First-principles data

HSE run on NaLi3CrSbO6 (C2) finished: size of the largest magnetic moment inside any chromium atomic sphere = 2.46 μB
r²SCAN run on ZrTa2 (P63/mmc, hexagonal) finished: main component V_zz of the EFG tensor at Zr = -0.64 ×10²¹ V/m², Zr-site field-gradient asymmetry parameter = 0.00, size of the Zr NMR quadrupolar coupling C_Q = 2.71 MHz, highest nuclear quadrupole resonance frequency of zirconium = 0.813 MHz